First-principles data

Q: What does PBEsol+DMFT give for orthorhombic TaW2Cr (Imm2)?
A: The γ is 4.340 mJ/(mol K²).

Task: estimate the PBEsol+DMFT result for tetragonal Hf3Ti3Ru4Ir2 (P4/mmm).
Answer: γ 16.78 mJ/(mol K²)

Q: What does PBEsol+DMFT give for orthorhombic V2Al (Fmmm)?
A: The γ is 7.083 mJ/(mol K²).

Q: What does PBEsol+DMFT give for a (10-10)-oriented rhombohedral CoNi3 surface (R-3m) (t_film = 4.2 Å)?
A: The γ is 121.00 mJ/(mol K²).